Simulation summary

[PET-MAD-S 1.6 (machine-learned potential)] HfTiCP [P3m1]: minimum optical phonon frequency ω_min at the Γ point (imaginary modes negative) = 179.7 1/cm
[PET-OMat-S (machine-learned potential)] Zn3SnTe4 [P4/mmm]: minimum optical phonon frequency ω_min at the Γ point (imaginary modes negative) = -62.95 1/cm
[PBEsol] lithium zinc phosphide (LiZnP) [F-43m], -1.5% uniaxial deformation along [001]: minimum optical phonon frequency ω_min at the Γ point (imaginary modes negative) = 238.1 1/cm, κ_L (⊥ c, 300 K) = 10.20 W m-1 K-1
[PBEsol] ZrSiC2 [R3m]: minimum optical phonon frequency ω_min at the Γ point (imaginary modes negative) = -109.2 1/cm
[PBEsol] D022 vanadium trialuminide: minimum optical phonon frequency ω_min at the Γ point (imaginary modes negative) = 221.0 1/cm
[PBEsol] TlInS2 [I4/mcm]: minimum optical phonon frequency ω_min at the Γ point (imaginary modes negative) = 13.07 1/cm
[MACE-MPA-0 (machine-learned potential)] L12 titanium trialuminide: minimum optical phonon frequency ω_min at the Γ point (imaginary modes negative) = 230.3 1/cm
[PBEsol] InAuPdAg [P3m1]: minimum optical phonon frequency ω_min at the Γ point (imaginary modes negative) = 100.5 1/cm
[SevenNet-0 (machine-learned potential)] TiTaW2 [P4mm]: minimum optical phonon frequency ω_min at the Γ point (imaginary modes negative) = 78.88 1/cm
[PBEsol] 2H-silver: minimum optical phonon frequency ω_min at the Γ point (imaginary modes negative) = 72.25 1/cm
[PET-OMAD-S (machine-learned potential)] In3PAsSb [Imm2]: minimum optical phonon frequency ω_min at the Γ point (imaginary modes negative) = 42.04 1/cm
[PBEsol] Be4SnSSe4 [Imm2]: minimum optical phonon frequency ω_min at the Γ point (imaginary modes negative) = -31.88 1/cm